Simulation summary

Calculations on Pd6CuGa2 (P42/mnm) with DFT-r2SCAN yield a unit cell volume (18 atoms) of 256.5 Å³ and a volume per atom of 14.25 Å³.
Calculations on GaPdNiSc (F-43m) with DFT-r2SCAN yield a unit cell volume of 235.8 Å³, a number of atoms in the cell of 16 and a volume per atom of 14.74 Å³.
Calculations on AlGa2As3 (P3m1) with r2SCAN+rVV10 yield a unit cell volume of 135.7 Å³ and a number of atoms in the cell of 6.
Calculations on WSTe (R3m) with r2SCAN+rVV10 yield a unit cell volume (hexagonal axes, 9 atoms) of 193.8 Å³.
With PET-OMAD-S (machine-learned potential), we obtain for WPt (P4/nmm) a unit cell volume (Z = 2) of 61.28 Å³.
Calculations on spinel Y2MgSe4 with DFT-PBE yield a unit cell volume (56 atoms) of 1590 Å³.
With DFT-PBEsol, we obtain for Zr2Al2BaO8 (P-3) a unit cell volume of 228.3 Å³ and a number of atoms in the cell of 13.
With r2SCAN+D4, we obtain for Bi2O2S (bismuth oxysulfide) (R-3) a unit cell volume (hexagonal axes) of 885.2 Å³ and a number of formula units Z of 9.
Calculations on BiTi2Nb2Sb (I4mm) with PET-MAD-S 1.6 (machine-learned potential) yield a unit cell volume of 248.4 Å³ and a number of formula units Z of 2.
With PET-OMat-S (machine-learned potential), we obtain for ordered Ba0.75Ca0.25S (P4/mmm) a unit cell volume (8 atoms) of 251.4 Å³.
Calculations on Bi3Co2MnS6 (C2/m) with DFT-PBEsol yield a unit cell volume (24 atoms) of 469.3 Å³.
Calculations on Ga2Rb2Sb2O7 (P-3m1) with DFT-r2SCAN yield a unit cell volume (13 atoms) of 247.8 Å³.
With DFT-r2SCAN, we obtain for PdCo2Ti3Sb3 (Imm2) a unit cell volume (Z = 2) of 319.3 Å³.
With vdW-DF-C09, we obtain for SiF4 (silicon tetrafluoride) (C2/c) a unit cell volume of 234.3 Å³, a number of formula units Z of 4 and a volume per atom of 11.72 Å³.
Calculations on ordered Sn0.375Si0.625 (P-43m) with GFN1-xTB (tight binding) yield a unit cell volume of 204.7 Å³ and a number of atoms in the cell of 8.
With DFT-r2SCAN, we obtain for W3Nb (Ama2) a unit cell volume of 266.4 Å³ and a number of atoms in the cell of 16.
Calculations on ZrSc2Zn (P4/mmm) with PET-MAD-S 1.6 (machine-learned potential) yield a unit cell volume (Z = 1) of 85.67 Å³ and a volume per atom of 21.42 Å³.
With r2SCAN+SOC, we obtain for Lu3C2 (P-3m1) a unit cell volume (Z = 1) of 94.34 Å³.
With DFT-PBEsol, we obtain for Sr2ScSbO6 (I4/m) a unit cell volume of 258.2 Å³ and a number of atoms in the cell of 20.
With DFT-r2SCAN, we obtain for Ca2SiS4 (calcium thiosilicate) (P2_1/m) a unit cell volume of 312.2 Å³ and a number of formula units Z of 2.
Calculations on CeRbS2 (R-3m) with SevenNet-0+D3(BJ) (machine-learned potential) yield a unit cell volume (hexagonal axes) of 344.1 Å³, a number of atoms in the cell of 12 and a volume per atom of 28.67 Å³.
Calculations on Ca5Ir3O12 (P-62m) with DFT-HSE06 yield a unit cell volume of 242.6 Å³ and a number of atoms in the cell of 20.
Calculations on Pb3MgS4 (P3m1) with DFT (LDA) yield a unit cell volume (Z = 1) of 234.2 Å³.
Calculations on TaY2O5 (P4_2/m) with DFT-r2SCAN yield a unit cell volume of 437.1 Å³, a number of atoms in the cell of 32 and a volume per atom of 13.66 Å³.
Calculations on Ba4Mo2ReO12 (R-3m) with r2SCAN+U yield a unit cell volume (hexagonal axes) of 821.9 Å³ and a number of formula units Z of 3.
With r2SCAN+rVV10, we obtain for LiAs3O8 (C2/m) a unit cell volume (24 atoms) of 218.2 Å³.
With AM05, we obtain for WSi (P-6m2) a unit cell volume (2 atoms) of 29.18 Å³.
Calculations on Al5Cu (P4/mmm) with DFT-r2SCAN yield a unit cell volume (Z = 1) of 90.12 Å³.
With DFT-r2SCAN, we obtain for InTi4SiC2 (P-6m2) a unit cell volume (Z = 1) of 111.4 Å³.
With r2SCAN+D3(BJ), we obtain for C26H10N4Se4 (P-1) a unit cell volume (44 atoms) of 538.0 Å³.
With DFT-PBEsol, we obtain for HfN (hafnium nitride) (F-43m) a unit cell volume of 115.3 Å³, a number of formula units Z of 4 and a volume per atom of 14.41 Å³.
Calculations on HfSi3 (Pmma) with DFT-r2SCAN yield a unit cell volume of 1457 Å³ and a number of formula units Z of 20.